| formula | space group | experiment | functional | isobaric heat capacity C_p at 300 K (PBEsol) [J/(mol K)] |
|---|---|---|---|---|
| wurtzite BP | - | BP (F-43m): heat capacity 29.6 J/(mol K) (300 K) | PBEsol, quasi-harmonic to first order, at constant pressure | 29.6 |
| terbium silver oxide (TbAgO2) | R-3m, no. 166 | - | PBEsol, quasi-harmonic to first order, at constant pressure, with the electrons' part, if any | 84.0 |
| CuPt-ordered In2SbAs | R3m | - | PBEsol, quasi-harmonic to first order, at constant pressure | 96.4 |
| AcRu4P12 | Im-3 | - | PBEsol, quasi-harmonic to first order, at constant pressure, with the electrons' part, if any | 364 |
| gamma-AlTi | - | - | PBEsol, quasi-harmonic to first order, at constant pressure | 46.2 |
| gallium hafnium oxide (Ga2HfO4) | P2/m, no. 10 | - | PBEsol, quasi-harmonic to first order, at constant pressure | 137.2 |
| barium palladium germanide (BaPd4Ge12) | Im-3, no. 204 | - | PBEsol, quasi-harmonic to first order, at constant pressure, with the electrons' part, if any | 418 |
| zirconium carbide (Zr3C2) | C2/c, no. 15 | - | PBEsol, quasi-harmonic to first order, at constant pressure, with the electrons' part, if any | 101.0 |